Computed values

compound	space group	system	theory	result
orthorhombic barium disilicate (BaSi2O5)	#62	(210) slab, a half layer of O termination above O and Ba	r2SCAN	E − E_VBM of occupied surface states 0.60 eV; empty surface state depth below EC 0.73 eV; mean in-plane tensile surface stress 0.2 N/m
orthorhombic Na5WO4N (110)	#36	NaO termination above NaO and NaWO	r2SCAN	E − E_VBM of occupied surface states 0.78 eV; empty surface state depth below EC 0.38 eV; mean in-plane tensile surface stress 0.1 N/m
rhombohedral In6TeO12 (0001)	#148	3 O termination above 3 O and 3 In	r2SCAN	E − E_VBM of occupied surface states 0.23 eV; mean in-plane tensile surface stress 3.5 N/m
monoclinic ZrSe2S (100)	#11	Se termination above Zr	r2SCAN+rVV10	E − E_VBM of occupied surface states 0.20 eV; mean in-plane tensile surface stress 0.0 N/m
monoclinic Sr5CaSe6 (010)	#12	Sr2Se2 termination above SrCaSe2	r2SCAN+rVV10	E − E_VBM of occupied surface states 0.47 eV; mean in-plane tensile surface stress 0.5 N/m
monoclinic YSnF7 (001)	#14	F termination above F, F (out of SnF), Sn (out of SnF) and 2 F	r2SCAN	E − E_VBM of occupied surface states 1.16 eV; mean in-plane tensile surface stress 0.8 N/m
trigonal CsFe3(SeO3)2F6 (10-12)	#164	F termination above O	r2SCAN+U	E − E_VBM of occupied surface states 0.79 eV; empty surface state depth below EC 0.13 eV; mean in-plane tensile surface stress 0.5 N/m
triclinic AgCoPO4 (100)	#2	O termination above O and AgP	r2SCAN+U	E − E_VBM of occupied surface states 0.11 eV; mean in-plane tensile surface stress 1.6 N/m
tetragonal AgMg2InTe4 (101)	#121	a half layer of Ag termination above Te	r2SCAN+rVV10	E − E_VBM of occupied surface states 0.24 eV; mean in-plane tensile surface stress 0.0 N/m
tetragonal Ag2PdF4 (301)	#139	2 F (out of AgF2) termination above Ag (out of AgF2) and Pd	r2SCAN	E − E_VBM of occupied surface states 0.18 eV; mean in-plane tensile surface stress 0.3 N/m
Mg3N2	R-3c	(10-11) surface, ending in half a plane of Mg over N, Mg and Mg	r2SCAN	E − E_VBM of occupied surface states 0.57 eV; empty surface state depth below EC 0.51 eV; mean in-plane tensile surface stress -0.9 N/m